{"compound": "Au2KTe2Tl", "space_group": "P-3m1", "method": "DFT-r2SCAN", "unit-cell volume (6 atoms) [Å³]": 185.1}
{"compound": "HoCCl6", "space_group": "P63/m", "method": "r²SCAN+rVV10", "unit cell volume [Å³]": 503.8, "number of formula units Z": 2, "volume per atom [Å³]": 31.49}
{"compound": "ordered CuIn0.5Ga0.5Te2", "space_group": "I-4", "method": "DFT-PBEsol", "unit cell volume [Å³]": 451.1, "number of atoms in the cell": 16}
{"compound": "CeO5SiSr", "space_group": "C2/c", "method": "DFT-r2SCAN", "volume of the conventional unit cell [Å³]": 475.5, "number of atoms in the cell": 32}
{"compound": "BaNiO2", "space_group": "P3121", "method": "DFT-r2SCAN", "unit-cell volume [Å³]": 197.0, "number of atoms in the cell": 12}
{"compound": "Bi6InO36Y17", "space_group": "P1", "method": "HSEsol", "volume of the conventional unit cell [Å³]": 901.2, "number of formula units Z": 1, "volume per atom [Å³]": 15.02}
{"compound": "C12H22N4O2", "space_group": "Fdd2", "method": "r²SCAN+rVV10", "unit cell volume [Å³]": 2669, "number of formula units Z": 8}
{"compound": "InSn3", "space_group": "P63/mmc", "method": "WC", "unit-cell volume (Z = 2) [Å³]": 215.1, "volume per atom [Å³]": 26.88}
{"compound": "Ge2Zn2Zr", "space_group": "Cmcm", "method": "r²SCAN+D3(BJ)-ATM", "cell volume V (Z = 4) [Å³]": 326.9}
{"compound": "InLuRh", "space_group": "Pnma", "method": "DFT-PBE", "volume of the conventional unit cell [Å³]": 249.4, "number of atoms in the cell": 12}
{"compound": "LiGaSiSe4", "space_group": "I-4", "method": "HSEsol", "volume of the unit cell [Å³]": 337.1, "number of formula units Z": 2, "volume per atom [Å³]": 24.08}
{"compound": "HgCdSSe", "space_group": "P3m1", "method": "Stillinger-Weber (force field)", "unit cell volume (8 atoms) [Å³]": 210.9}
{"compound": "PrZnSb2", "space_group": "P4/nmm", "method": "r²SCAN+rVV10", "conventional cell volume [Å³]": 205.8, "number of formula units Z": 2}
{"compound": "Nb3Ta", "space_group": "Fm-3m", "method": "DFT-r2SCAN", "unit-cell volume [Å³]": 288.5, "number of formula units Z": 4}
{"compound": "CsK2As", "space_group": "Fm-3m", "method": "PET-OMAD-S (machine-learned potential)", "conventional cell volume (Z = 4) [Å³]": 549.7}
{"compound": "ErO6Sc3", "space_group": "R3", "method": "DFT-r2SCAN", "volume of the unit cell (hexagonal axes) [Å³]": 365.4, "number of atoms in the cell": 30}